[HSE06] PdNi4, (110) film, about 8 Å thick ({210} on the underlying cubic axes), with Pt for the outermost Ni: calculated band gap = 0.0 eV
[HSE06] wurtzite BeO (P63mc): calculated band gap = 9.5 eV [measured: band gap 10.6 eV]
[r2SCAN] FeCo5In4 (P4/mmm, #123): calculated band gap = 0.0 eV
[HSE06] Ba2SnO4 (Fddd): calculated band gap = 4.3 eV
[r2SCAN] Ag8InAl2 (P-1, #2): calculated band gap = 0.0 eV
[r²SCAN+rVV10] Cs2RbNpCl6 (P21/c): calculated band gap = 1.9 eV
[r²SCANh] PtIn7V7O28(SO4) (P1): calculated band gap = 2.6 eV
[r2SCAN] CaFeSb2 (P4/nmm, #129): calculated band gap = 0.0 eV